crystal, symmetry, theory, αV/3 at 300 K [ppm/°C], mean coefficient of linear thermal expansion from 300 to 1000 K [ppm/°C], fully quasi-harmonic thermal expansion coefficient at 300 K [ppm/°C], Grüneisen parameter γ at 300 K, thermal pressure coefficient at 300 K [MPa/K], ZPE-induced relative change in equilibrium volume [% of volume]
pyrophanite (TiMnO3), "R-3, no. 148", r2SCAN+U, 8.5, 9.9, 8.8, 1.47, 4.3, 0.73
α-Ga4GeO8, -, r2SCAN, 4.6, 6.1, 4.6, 0.82, 2.2, 0.70
Ni3Sn-type SnMn3, -, r2SCAN, 16.5, 17.0, 17.8, 1.52, 3.7, 0.58
Pd2YSi2, "I4/mmm, no. 139", r2SCAN, 10.6, 11.2, 11.2, 1.92, 4.3, 0.49